compound	symmetry	case	method	remark	result	experiment
3C-SiC	F-43m	-	HSE06	-	magnetic moment per atom 0.0 Bohr magnetons per atom	-
Ag3Fe(CN)6	P-31m	-	r²SCAN	-	effective hole mass parallel to the ab plane 10 m0; effective hole mass along the crystallographic c axis 2.8 m0	-
K2InSi4O10(OH)	P21/m	-	r²SCAN	-	mean net atomic charge of K from Bader analysis 0.89 e; mean net atomic charge of In from Bader analysis 2.08 e; mean net atomic charge of H from Bader analysis 0.58 e; mean net atomic charge of Si from Bader analysis 3.33 e; mean net atomic charge of O from Bader analysis -1.62 e	-
Ti4Ru3Zn	Pmmm	-	r²SCAN	-	zz component of the Zn electric-field-gradient tensor in its principal axis system -0.76 ×10²¹ V/m²; ηQ(Zn) 0.05; magnitude of the Zn quadrupole coupling constant 2.23 MHz; highest Zn NQR frequency 0.670 MHz	-
Er2NiAs2	P63/mmc	-	r²SCAN	-	mean net atomic charge of Er from Bader analysis 1.71 e; mean net atomic charge of Ni from Bader analysis -0.45 e; mean net atomic charge of As from Bader analysis -1.49 e	-
Sc2CoNiAl	Imm2	-	r²SCAN	-	reflectance at 450 nm 51 %; reflectance at 550 nm 57 %; reflectance at 633 nm 55 %; reflectance at 650 nm 55 %	-
Sc5O2	C2/c	-	r²SCAN	-	magnetic moment per atom 0.0 Bohr magnetons per atom	-
CsKNaAs	P-3m1	-	r²SCAN+rVV10 shifted to the HSE06 gap	-	computed absorption onset relative to the band gap 0.23 eV; E_onset (direct absorption, α = 10/μm) 1.90 eV; absorption coefficient at 589 nm from direct transitions 33 per μm; ideal solar conversion efficiency of a 0.5 micron thick PV cell without phonon-assisted absorption 24.0 %	-
La3In4	Immm	-	r²SCAN	-	mean net atomic charge of La from Bader analysis 1.36 e; mean net atomic charge of In from Bader analysis -1.02 e	-
tetragonal NH6PO4	-	-	r²SCAN	-	energy above the hull (EAH) 6 meV/atom; cohesive energy 4.06 eV/atom; density 1.84 g cm⁻³	density 1.8 g/cm³ (printed as specific gravity)
monoclinic Ga2O3	-	Cr_i defect	r²SCAN with HSE06 band edges	further charges may be stable	ZPL energy for electron capture by the +4 charge state 3.22 eV; lattice relaxation energy for electron capture by the +4 charge state 1.03 eV; average vibrational quantum for electron capture by a centre of charge +4 74 meV; lower bound on the electron–phonon coupling strength (Huang–Rhys S) for electron capture at defect charge +4 13.8; configuration-coordinate crossing-point barrier for electron capture by the +4 charge state 1.17 eV; PL peak position for radiative electron capture by the +4 charge state 2.19 eV	-
Cu2ZrTeSe2	C2/m	-	HSE06 with spin–orbit coupling	-	S (undoped, τ ∝ 1/DOS, 300 K) 688 μV/K; S (undoped, τ ∝ 1/DOS, 600 K) 392 μV/K; S (undoped, τ ∝ 1/DOS, 900 K) 287 μV/K	-
MgAu4ZnAl2	R-3m	-	r²SCAN	-	electronic density of states at the Fermi level N(EF) 0.23 per eV per atom	-
Sc4Co2Ru	R-3m	-	r²SCAN	-	resistivity–mean free path product along the worst axis 36.3 ×10⁻¹⁶ Ω m²	-
Ca2Au3Al	Cm	-	r²SCAN	-	volume 22 Å3/atom	-
MgHg2CdS4 (110)	I-42m	Hg2S2 termination above MgCdS2, from the bulk band edges	HSE06	-	surface ionization potential 6.8 eV	-
KCuO2	Cmcm	conduction electrons	r²SCAN with spin–orbit coupling	The undoped crystal's own electrons and holes change the coefficient by 10 μV/K or more up to 10¹⁸ per cm³ at 900 K, and the second set's often at heavier doping and lower temperature too. Those values hang on the gap, and on giving electrons and holes the same relaxation time. r2SCAN usually makes a gap too narrow. HSE06 gives these bands a gap of 2.97 eV	thermopower at 900 K for a doping level of 1e+18 cm⁻³ -645 μV/K; thermopower at 900 K for a doping level of 1e+19 cm⁻³ -622 μV/K; thermopower at 900 K for a doping level of 1e+20 cm⁻³ -427 μV/K; thermopower at 900 K for a doping level of 1e+21 cm⁻³ -234 μV/K	-
TaMo2O6	P42nm	-	r²SCAN+U	-	ΔG_OH* -0.27 eV; OER overpotential 0.86 V; reaction free energy of the OH* → O* step 1.17 eV; absolute difference between 1.6 eV and the free energy change of the OH-to-O step 0.43 eV	-
La2Ga3Ge4	Cmce	-	r²SCAN	-	unscreened Drude plasma energy 3.33 eV; lowest bare plasma energy over all polarisations 1.29 eV; lowest plasmon energy ħω_pl 14.13 eV; negative of the ratio of the real to the imaginary part of the permittivity at 633 nm 0.12; solar absorptance αs (opaque) 34 %; visible light transmittance of a 10 nm film 13 %	-
AgRh(SO4)2	C2/m	-	r²SCAN with spin–orbit coupling	-	spin-orbit-induced spin splitting in the valence band 0.00 meV; k-linear spin-splitting coefficient of the valence band 0.00 eV Å; conduction-band spin splitting 0.00 meV; conduction-band spin-splitting constant α 0.00 eV Å	-
tetragonal Sr4As2O(001) covered by cubic CdTe(110)	-	-	r²SCAN+rVV10	-	work of separation per unit area 0.490 J/m^2; shortest film–substrate distance 2.73 Å; interface dipole Δ 1.35 eV	-
Ta3Ru8Al5 (001)	P4/mmm	-	r²SCAN	-	surface energy γ 2.8 J/m^2	-
YIn2Sn2	Cmcm	119Sn Mössbauer spectrum	r²SCAN	-	⟨δ⟩ relative to CaSnO3 or SnO2 2.31 mm/s	-
MnFe4N5	I4/m	-	r²SCAN+DMFT at 600 K, paramagnetic	-	PM-state E_gap (DMFT) 0.0 eV	-